Task: estimate the r2SCAN with HSE06 band edges result for interstitial H in BaSiO3 [P212121].
Answer: ε(1+/1-) − E_v 4.29 eV and E_c − ε(1+/1-) 2.09 eV